Calculated properties

According to r2SCAN+rVV10 with HSE06 band edges, a Ti(0001) (P6$_3$/mmc)/BAs(111)B (F-43m) Schottky contact (remark: this method failed a lab check: a barrier's change between two metals on one substrate) has an electron barrier height of 1.01 eV and a hole barrier height of 0.743 eV.
At the r2SCAN level, Mg3TaPt4 (P4/mmm) shows a mean atoms-in-molecules (AIM) charge on Mg of 1.61 e, a mean atoms-in-molecules (AIM) charge on Ta of 1.33 e and a mean atoms-in-molecules (AIM) charge on Pt of -1.54 e.
At the r2SCAN+rVV10 with HSE06 band edges level, the aluminum self-interstitial in K$_3$AlP$_2$ (P-1, No. 2) (under the most favorable growth conditions for the defect) shows a ΔH$_f$ (E$_F$ = E$_{VBM}$ + E$_g$/2) of 1.75 eV.
According to r2SCAN, Ba$_3$Pd$_7$Ga$_2$ (R-3m, No. 166) has a mean Bader atomic volume of barium of 24.2 Å^3, a mean Bader atomic volume of palladium of 21.1 Å^3 and a mean Bader atomic volume of gallium of 13.7 Å^3.
According to LAK, calcite-type FeCO$_3$ has a unit cell dimension a of 4.715 Å and a cell length c of 15.449 Å. Experimentally, FeCO3 (R-3c) has a = 4.689, c = 15.373 Å (siderite).
At the r2SCAN level, Ti$_2$Ta$_2$In (I4/mmm, No. 139) shows a plasma frequency ω$_p$ of 4.5 eV, a square root of the mean-square Fermi velocity of 0.39 ×10⁶ m/s, a spin-summed Fermi-level DOS of 0.90 per eV per atom, an Eliashberg coupling constant λ of 0.53, an electron-phonon coupling parameter for transport of 0.55 and an energy below which phonons contribute 50% of the transport coupling constant λ$_{tr}$ of 15 meV.
According to r2SCAN, Sr$_2$BN$_2$Br (R-3m, No. 166) (at T = 600 K) has a third- to second-order force ratio F$_3$/F$_2$ in percent at classical thermal displacements of 25.
According to PBEsol+DMFT at 600 K with a fixed double counting, paramagnetic, FeNi$_5$P (P4/mmm, No. 123) has a calculated paramagnetic-phase band gap from dynamical mean-field theory of 0.0 eV, a maximum DMFT instantaneous local moment √⟨m_z²⟩ of 2.91 μB and a largest long-lived local moment of the paramagnet along a single axis from dynamical mean-field theory of 2.74 μB.
At the PBEsol level, Ag2Pt5Cu (I4/mmm) shows a bulk resistivity at room temperature of 7.5 uOhm cm.
At the r2SCAN level, CaGeSeO$_6$ (P312, No. 149) shows an effective hole mass parallel to the ab plane of 11 m0 and a hole eff. mass (c direction) of 6.3 m0.
At the r2SCAN level, YAg$_5$Al$_2$ (I4/mmm, No. 139) shows a cell volume per atom of 18.2 Å3/atom.
At the r2SCAN+U level, K2VBr2F4 (Fmmm) shows a 2p-projected electron count per F site in the occupied bands of 5.6 and a band center ε_2p − E$_{VBM}$ of occupied F states of -4.01 eV.
At the r2SCAN level, Na$_2$ScIrO$_6$ (I4/m, No. 87) shows a calculated energy gap of 0.00 eV.
At the r2SCAN shifted to the HSE06 gap level, Mg$_2$GaNbN$_4$ (Pmn2$_1$, No. 31) shows a refractive index for 589 nm light polarised parallel to the a-axis of 2.39, a refractive index along the b axis at 589 nm of 2.31 and a c-axis refractive index at 589 nm of 2.40.
According to r2SCAN+rVV10, TaTe$_2$(20-1) (C2/m) on top of La$_4$Ti$_3$O$_{12}$(01-12) (R-3) has a minimum atom–atom distance between film and substrate of 3.04 Å and a dipole potential step across the interface of 0.658 eV.
According to r2SCAN, HfZr$_5$In$_2$ (Pbam, No. 55) has a 5p-projected electron count per In site in the occupied bands of 2.5 and a normalized first moment of the occupied In 5p projected density of states about E$_F$ of -2.40 eV.